First-principles data

[r²SCAN+rVV10] C₁₃H₁₃N in P2₁: electron density of states mass = 16 m_e, effective density of conduction states at 300 K = 1.7e+21 per cm³, distance to the next conduction band = 0.00 eV, hole mass = 7.1 m_e, hole density of states mass = 9.4 m_e, effective density of valence states at 300 K = 7.2e+20 per cm³
[DFT-r2SCAN] NaPb in I4₁/acd: electron density of states mass = 0.63 m_e, effective density of conduction states at 300 K = 1.3e+19 per cm³, distance to the next conduction band = 0.00 eV, hole mass = 0.16 m_e, hole density of states mass = 0.22 m_e, effective density of valence states at 300 K = 2.6e+18 per cm³